Simulation summary

Hf3N2O3 (space group #63) by r2SCAN meta-GGA -> mean longitudinal polar phonon 83 meV
Zn5SeS4 (space group P3m1) by r2SCAN meta-GGA -> mean longitudinal polar phonon 40 meV
GaNaTe2 (space group #140) by r²SCAN+rVV10 and r²SCAN -> mean longitudinal polar phonon 19 meV
Ba2InO6Sb (space group #225) by r2SCAN meta-GGA -> mean longitudinal polar phonon 56 meV
TlNdS2 (space group R-3m) by r²SCAN+rVV10 and r²SCAN -> mean longitudinal polar phonon 29 meV
Ba2GaO6Ta (space group #225) by r2SCAN meta-GGA -> mean longitudinal polar phonon 73 meV
cadmium thiogallate (CdGa2S4) by r2SCAN meta-GGA -> mean longitudinal polar phonon 36 meV
Ba2MgSe3 (space group #62) by r²SCAN+rVV10 and r²SCAN -> mean longitudinal polar phonon 23 meV
Ag2GeMgS4 (space group #31) by r2SCAN meta-GGA -> mean longitudinal polar phonon 38 meV
Ca4O19Ta6 (space group #197) by r2SCAN meta-GGA -> mean longitudinal polar phonon 71 meV